Computed values

- 24R-SiC: Vashishta (force field) unit cell volume (hexagonal axes) 495.4 Å³, number of formula units Z 24
- PbHg₂MgTe₄ (I-4, No. 82): HSE06 unit cell volume (Z = 2) 607.0 Å³
- Sr₃Pd₂Bi₄ (C2/m, No. 12): r2SCAN+rVV10 unit cell volume 553.0 Å³, number of formula units Z 2, volume per atom 30.72 Å³
- AgAuCdGeTe4 (I-4): r2SCAN0 unit cell volume 504.4 Å³, number of atoms in the cell 16
- spinel CoRh₂O₄: PBE0 unit cell volume 613.2 Å³, number of atoms in the cell 56
- SnRuAs2 (R3m): PBE unit cell volume (hexagonal axes) 297.5 Å³, number of atoms in the cell 12, volume per atom 24.79 Å³
- ordered Co₂Ge₀.₅Si₀.₅ (P-6m2, No. 187): PET-OMat-S (machine-learned potential) unit cell volume (6 atoms) 66.86 Å³
- Pb₄SiC₃ (P3m1, No. 156): rev-vdW-DF2 unit cell volume (8 atoms) 169.2 Å³
- AlSc₃O₆ (R3, No. 146): PBEsol unit cell volume (hexagonal axes) 320.8 Å³, number of formula units Z 3
- HfPt5 (Cmmm): r²SCAN unit cell volume (12 atoms) 190.5 Å³, volume per atom 15.87 Å³
- MoAg (R-3m, No. 166): EAM (force field) unit cell volume (hexagonal axes, 6 atoms) 104.4 Å³, volume per atom 17.41 Å³
- Ta5Mo (P-3m1): SevenNet-0 (machine-learned potential) unit cell volume (6 atoms) 106.7 Å³